BaLa₂Se₄ (I-42d), 300 K | r2SCAN+rVV10 | frequency below which phonons contribute 50% of κ_L in 100 nm grains 49 cm-1 | frequency below which phonons contribute 90% of κ_L in 100 nm grains 131 cm-1
alpha-Y₂NCl₃ | r2SCAN+SOC | band gap E_g including spin-orbit coupling (r2SCAN) 4.09 eV